orthorhombic ordered In0.25Al0.75 (space group Cmmm, orthorhombic) was studied in PBEsol+D3(BJ), where its calculated E_gap equals 0.00 eV.
trigonal ZrSnI6 (space group P-31c, trigonal) was studied in DFT-HSE06, where its calculated E_gap equals 2.12 eV.
Within LDA (VWN), rhombohedral LaH2I (space group R-3m, rhombohedral) is found to have a calculated E_gap of 1.95 eV.
tetragonal Rb2PdF5 (space group P4/mmm, tetragonal) (at 5 GPa) was studied in DFT-HSE06, where its calculated E_gap equals 0.00 eV.
In2Ga2AlAs2P3 (space group Cm) was studied in DFT-PBEsol, where its calculated E_gap equals 0.93 eV.
cubic LiMgRhH6 (space group P-43m, cubic) was studied in DFT-r2SCAN, where its calculated E_gap equals 3.23 eV.
In the lab, Si0.5Ge0.5 (alloy, amorphous) shows an optical gap of 1.45 eV (film, hydrogenated a-Si,Ge:H, about 50 at.% Ge, glow discharge, Tauc plot). Within DFT-HSE06, orthorhombic ordered Si0.5Ge0.5 (space group Pmma, orthorhombic) (at 2 GPa) is found to have a calculated E_gap of 0.91 eV.
2H-barium nickelate (space group P6_3/mmc, hexagonal) (+1.5% biaxial strain in the (10-10) plane) was studied in DFT-HSE06, where its calculated E_gap equals 3.13 eV.
monoclinic CdAlGeN3 (space group P2_1, monoclinic) was studied in M11, where its calculated E_gap equals 8.33 eV.
Within DFT-HSE06, monoclinic ErTaO4 (erbium tantalate) (space group P2/c, monoclinic) (remark: 4f levels left out) is found to have a calculated E_gap of 5.71 eV.
triclinic AgAuAlAsS4 (space group P1, triclinic) was studied in DFT-PBEsol, where its calculated E_gap equals 1.19 eV.
Ba2Sr2Ag (space group P4/mmm) (on the lattice of Ba2Sr2Cu) was studied in rMS-RPBEl, where its calculated E_gap equals 0.00 eV.
Within DFT-HSE06, dolomite-type SrMg(CO3)2 is found to have a calculated E_gap of 7.06 eV.
hexagonal Hf6PtAl2 (space group P-62m, hexagonal) was studied in vdW-DF-cx, where its calculated E_gap equals 0.00 eV.
rhombohedral Sr3HgHf2Zr2O12 (space group R-3, rhombohedral) was studied in DD-RSH-CAM with spin-orbit coupling, where its calculated E_gap equals 4.55 eV.
tetragonal Rb2MoOCl5 (space group I4mm, tetragonal) (+2% biaxial strain in the (110) plane) was studied in OFR2, where its calculated E_gap equals 1.02 eV.